{"formula": "tetragonal C1 Se2", "sg": "P4_2/mnm", "xc": "r²SCAN+D3(BJ)", "remark": "doubtful", "average volume per atom [Å^3/atom]": 31.0}
{"formula": "orthorhombic Ba3 In4 Mg4", "sg": "Immm", "xc": "r²SCAN", "average volume per atom [Å^3/atom]": 31.9}
{"formula": "orthorhombic O4 Sn1 Zr1", "sg": "Cmmm", "xc": "HSE06+D3", "average volume per atom [Å^3/atom]": 12.2}
{"formula": "trigonal In1 Mo1 S3", "sg": "P312", "xc": "rev-vdW-DF2", "average volume per atom [Å^3/atom]": 21.4}